Simulation summary

compound  space group  system  functional  result
Er3Ru2Ge3  No. 63  -  DFT (r2SCAN)  ruthenium electric field gradient (V_zz) -6.00 ×10²¹ V/m²; EFG asymmetry parameter η at the Ru site 0.54; size of the Ru NMR quadrupolar coupling C_Q 66.8 MHz; highest pure quadrupole resonance frequency of ruthenium 19.0 MHz
K2LiScBr6  No. 225  -  hybrid DFT (HSE06)  calculated bandgap energy 4.3 eV
Fe3O4  Imma  (110) surface, ending in half a plane of Fe over Fe2O4  DFT (r2SCAN)  sphere-integrated magnetic moment of the topmost iron atoms 3.15 μB
(NH4)4KMgZn6In2F21  P1  -  hybrid DFT (HSE06)  calculated bandgap energy 4.7 eV